Sc₅Ni in C2/m, #12 by hybrid DFT (HSE06) => computed VBM–CBM gap 0.0 eV
CsKAuP in Ama2, #40 by DD-r²SCANH+SOC => computed VBM–CBM gap 2.0 eV